Simulation summary

Cd3BeS4 (I-42m), S on Cd's site, site 2a at 0 0 0 by r2SCAN with HSE06 band edges (remark: further charges may be stable) -> zero phonon line (hole capture at charge -1) 1.87 eV, relaxation energy (hole capture at charge -1) 0.76 eV, mean phonon energy (hole capture at charge -1) 22 meV, lower bound on the Huang Rhys factor (hole capture at charge -1) 33.9, classical barrier to nonradiative capture (hole capture at charge -1) 0.40 eV, emission peak if radiative (hole capture at charge -1) 1.11 eV
HfZrO4 (Pc), C on O's site next to Ga on Hf's site, an ordered alloy by DFT-HSE06 -> net spin moment (charge +3) 0 μB, net spin moment (charge +1) 0 μB, net spin moment (charge -3) 0 μB
SnGaPdIrSr(1 0 1) (P4/nmm), terminated by half a layer of Sr, with PdGa beneath by DFT-r2SCAN -> outer atoms move out from slab middle (Sr) -0.19 Å
SrRa₂PoO₆ (R3̄) by r2SCAN shifted to the HSE06 gap -> onset of direct absorption at 1 per μm 3.81 eV, calculated onset above band gap 0.47 eV, onset of direct absorption at 10 per μm 4.19 eV, direct absorption at 589 nm 0.00 per μm, efficiency of an ideal solar cell 0.5 μm thick by direct absorption 0.5 %
C₁₆H₁₆N₆ (P2₁/c) by r2SCAN+rVV10 -> nearest neighbours (C–H) 1.08 Å, nearest neighbours (C–N) 1.33 Å, nearest neighbours (C–C) 1.36 Å
C13H11NO5S (P-1) by r2SCAN+rVV10 -> electrons per atom (filled shells, N 2p) 2.9, band centre from the valence band top (filled shells, N 2p) -5.49 eV, electrons per atom (filled shells, S 3p) 3.9, band centre from the valence band top (filled shells, S 3p) -2.20 eV
PaO2Br (Cmcm) by DFT-HSE06 -> calculated least direct gap 3.89 eV, calculated band gap with spin-orbit coupling 3.48 eV, calculated least direct gap with spin-orbit coupling 3.59 eV
YGaN2 (P3m1) by DFT-r2SCAN -> volume 14.8 Å³/atom
C₁₈H₁₈N₂O₈ (P1̄) by r2SCAN+rVV10 -> nearest neighbours (H–O) 0.99 Å, nearest neighbours (C–H) 1.08 Å, nearest neighbours (C–O) 1.22 Å, nearest neighbours (C–N) 1.34 Å, nearest neighbours (C–C) 1.38 Å
Ca₆Pd₅Zn intermetallic (Immm) by DFT-r2SCAN -> field gradient Vzz (Zn) -1.28 ×10²¹ V/m², field gradient's asymmetry (Zn) 0.43, quadrupole coupling size (Zn) 3.77 MHz, highest NQR line (Zn) 1.10 MHz
melt-quenched amorphous 45Bi₂O₃–21.7La₂O₃–33.3HfO₂ (mol%) by r2SCAN+rVV10 (remark: a learned potential made the glass) -> harmonic heat capacity (100 K) 0.135 J/(g K), harmonic heat capacity (150 K) 0.182 J/(g K), harmonic heat capacity (200 K) 0.216 J/(g K), harmonic heat capacity (250 K) 0.240 J/(g K), harmonic heat capacity (300 K) 0.256 J/(g K), harmonic heat capacity (400 K) 0.276 J/(g K)
ordered Ba₀.₅Ca₀.₅Sr₂InO (I4/mmm) by DFT-r2SCAN -> density of states within about 0.2 eV of the Fermi level 0.729 states/eV per atom
LaNiRhSn₂ intermetallic (P4/nmm) by DFT-r2SCAN -> formation energy -0.68 eV/atom
ordered Sn₀.₃₇₅Ge₀.₂₅Si₀.₃₇₅ (P3m1), neutral silicon vacancy defect (site 2 of 3), supercell of 32 atoms by DFT-r2SCAN -> mean outward shift of the defect site's first shell of neighbours -0.229 Å, largest shift of a host atom 0.309 Å
Bi₂Cu₂Se₅ (bismuth copper selenide) (P3̄m1) by HSE06+D3 -> formation energy -0.27 eV/atom
Ba2BN2F (Pnma), interstitial H, in the growth that favours it most by r2SCAN with HSE06 band edges -> formation energy with Fermi level in mid gap 1.00 eV
Te₂SO₄F₆ (P2₁2₁2₁) by DFT-r2SCAN -> bulk over shear modulus 2.01, longitudinal sound speed 2.43 km/s, transverse sound speed 1.33 km/s, mean sound speed 1.48 km/s, Debye temperature 178 K, minimum lattice thermal conductivity 0.46 W/(m K)
InAg₂BS₄ (I4̄), (001) plane strained biaxially by +1% by DFT-PBEsol (remark: without LO-TO splitting) -> highest zone-center phonon frequency 604 cm-1
Ca₃IrC₃N₃ (P6₃/m) by DFT-r2SCAN -> static dielectric constant 12.5
Zr₆Fe₂Au intermetallic (Immm) by DFT-r2SCAN -> formation energy -0.11 eV/atom
AgZnGaS₃ (silver zinc gallium sulfide) (Cm), (3 1 1̄)-oriented surface by DFT-r2SCAN -> surface energy 0.55 J/m2
TlAgTe₃ (thallium silver telluride) (C2/c) by r2SCAN+rVV10 -> mean electron effective mass 0.41 m_e
CoTeI (Pmmn) by r2SCAN+rVV10 -> calculated band gap 0.00 eV
MgNiGe₂ (magnesium nickel germanide) (Cmcm) by DFT-r2SCAN -> interband ε2 (0.5 eV) 46, interband ε2 (0.75 eV) 48, interband ε2 (1 eV) 51, interband ε2 (1.25 eV) 35, interband ε2 (1.5 eV) 27, interband ε2 (2 eV) 22
InPOTeSe2 (P1) by SevenNet-l3i5 (machine-learned potential) -> bulk modulus 13 GPa
In₂Fr₂As₂O (C2/m) by r2SCAN+rVV10 shifted to the HSE06 gap -> refractive index at 589 nm (perpendicular to the bc plane) 2.71, refractive index at 589 nm (along c) 2.91, refractive index at 589 nm (along b) 3.37
Mo₇Ag intermetallic (C2/m), neutral molybdenum-on-silver antisite, supercell of 32 atoms, under silver-rich conditions by DFT-HSE06 (remark: doubtful: it includes the strain energy of another functional's geometry) -> formation energy -2.69 eV
Ag₂CaSiS₄ (I222) by DFT-r2SCAN (remark: without LO-TO splitting) -> highest zone-center phonon frequency 508 cm-1
Sr3Al2P4 (C2/c), Pr on Sr's site, site 4e at 0 0.1 0.25 by r2SCAN with HSE06 band edges (remark: further charges may be stable; 4f levels left out) -> transition level above valence band (+1/0) 1.66 eV, transition level below conduction band (+1/0) 0.31 eV
IrRh₅Al₈ intermetallic (P2/m), (001) plane strained biaxially by +1.5%, remaining dimensions unchanged by PET-OMat-S (machine-learned potential) -> energy relative to the unstrained cell 7.185 meV/atom, mean in-plane stress, positive in tension 4.917 GPa
Rh₃Ni₂CuAl₆ intermetallic (C2/m) by r2SCAN+rVV10 -> volume 12.7 Å³/atom
PbCd(BO3)2 (R-3) by r2SCAN shifted to the HSE06 gap -> refractive index at 589 nm (across c) 2.07, refractive index at 589 nm (along c) 1.91